Task: estimate the DFT-LDA result for Pb2SnTiS6 (Pmm2).
Answer: unit cell volume 241.2 Å³ and number of atoms in the cell 10

Q: What does DFT-LDA give for Ca2Au (I4/mmm)?
A: The volume of the conventional unit cell (6 atoms) is 161.7 Å³.

Q: What does DFT (PBEsol) give for MoIrCo (P2$_{1}$/m)?
A: The conventional cell volume (6 atoms) is 78.47 Å³ and the volume per atom is 13.08 Å³.

Task: estimate the DFT (r2SCAN) result for Al$_{5}$N$_{3}$O$_{3}$ (Pmm2).
Answer: unit-cell volume (11 atoms) 124.1 Å³ and volume per atom 11.28 Å³

Q: What does revTPSS give for diamond-structure Pb (Fd-3m)?
A: The unit cell volume (8 atoms) is 332.1 Å³ and the volume per atom is 41.51 Å³.

Q: What does DFT (PBEsol) give for Hf$_{4}$AlGa (P4/mcc)?
A: The unit cell volume is 232.7 Å³ and the number of formula units Z is 2.

Task: estimate the PET-OMat-S (machine-learned potential) result for In$_{2}$CuAu$_{3}$Sn$_{3}$ (P3m1).
Answer: unit cell volume 212.7 Å³, number of atoms in the cell 9 and volume per atom 23.64 Å³

Task: estimate the rVV10 result for PbBi2S4 (Pnma).
Answer: cell volume (Z = 4) 729.7 Å³

Task: estimate the PET-MAD-S 1.6 (machine-learned potential) result for SrMg2Tl (P4/mmm) (remark: doubtful: it relaxed to a cell whose proportions differ from the given one's by over 8%).
Answer: unit cell volume (4 atoms) 117.0 Å³ and volume per atom 29.26 Å³

Task: estimate the r2SCAN+rVV10 result for CaInBr$_{3}$ (Cmcm).
Answer: volume of the unit cell 634.0 Å³ and number of atoms in the cell 20

Task: estimate the DFT (r2SCAN) result for V$_{2}$FeNiP$_{2}$ (Pmc2$_{1}$).
Answer: conventional cell volume (Z = 2) 137.8 Å³

Q: What does rVV10 give for Te$_{3}$SeO$_{8}$ (Pm)?
A: The cell volume is 186.7 Å³, the number of atoms in the cell is 12 and the volume per atom is 15.56 Å³.

Task: estimate the DFT (r2SCAN) result for chalcopyrite MgGeP$_{2}$.
Answer: unit cell volume 352.5 Å³ and number of atoms in the cell 16

Task: estimate the DFT (r2SCAN) result for Zr$_{2}$BS (R$\bar{3}$m).
Answer: volume of the unit cell (hexagonal axes, Z = 3) 197.8 Å³

Q: What does r2SCAN+rVV10 give for ZrSiTe (P4/nmm)?
A: The unit cell volume (6 atoms) is 134.0 Å³.

Q: What does DFT (PBE) give for ordered Sc$_{0.25}$In$_{0.5}$Ga$_{0.25}$N (P3m1)?
A: The unit-cell volume is 117.1 Å³ and the number of atoms in the cell is 8.

Task: estimate the DFT (PBEsol) result for Sc$_{2}$Rh$_{6}$B (Fm$\bar{3}$m).
Answer: volume of the conventional unit cell 496.5 Å³ and number of atoms in the cell 36

Q: What does DFT (r2SCAN) give for Sr$_{7}$H$_{12}$Cl$_{2}$ (P$\bar{6}$)?
A: The unit cell volume is 338.1 Å³ and the number of formula units Z is 1.

Task: estimate the DFT (PBEsol) result for TaGeSi (Fdd2).
Answer: unit cell volume (24 atoms) 364.8 Å³

Task: estimate the DFT (r2SCAN) result for Nb$_{2}$V$_{3}$W$_{6}$ (C2/m).
Answer: conventional cell volume 342.1 Å³ and number of formula units Z 2

Task: estimate the PET-OMat-S (machine-learned potential) result for PtNiGe$_{2}$ (Pmc2$_{1}$).
Answer: conventional cell volume 121.9 Å³ and number of atoms in the cell 8

Q: What does DFT (r2SCAN) give for Zn$_{5}$In$_{2}$S$_{8}$ (P2)?
A: The unit cell volume is 325.8 Å³ and the number of atoms in the cell is 15.

Task: estimate the HSE12s result for rock-salt ZrN (Fm$\bar{3}$m).
Answer: cell volume 94.43 Å³ and number of atoms in the cell 8

Q: What does DFT (r2SCAN) give for K$_{2}$RuOsO$_{6}$ (Fm$\bar{3}$m)?
A: The unit-cell volume is 468.8 Å³, the number of formula units Z is 4 and the volume per atom is 11.72 Å³.

Task: estimate the DFT (r2SCAN) result for Sn3V4O16 (C2/m).
Answer: unit cell volume 615.0 Å³ and number of formula units Z 2

Task: estimate the DFT (PBEsol) result for Zn$_{2}$P$_{2}$O$_{7}$ (C2/c).
Answer: unit cell volume (44 atoms) 492.8 Å³

Task: estimate the vdW-DF3-opt2 result for MnP-type PdGe (Pnma).
Answer: conventional cell volume 129.9 Å³ and number of atoms in the cell 8

Q: What does PET-OMat-S (machine-learned potential) give for CdZnSSe (Cm)?
A: The unit cell volume is 396.6 Å³ and the number of formula units Z is 4.

Task: estimate the DFT (PBEsol) result for B2 HfCo.
Answer: unit cell volume 30.47 Å³, number of atoms in the cell 2 and volume per atom 15.23 Å³

Task: estimate the DFT (r2SCAN) result for PdPt5Bi (P4/mmm).
Answer: cell volume (Z = 1) 123.3 Å³

Q: What does rev-vdW-DF2 give for WO2Br2 (Pmma)?
A: The unit cell volume (Z = 2) is 250.0 Å³.

Q: What does r2SCAN+U give for MgIn$_{2}$TiO$_{6}$ (Pmmn)?
A: The unit cell volume (Z = 2) is 238.2 Å³.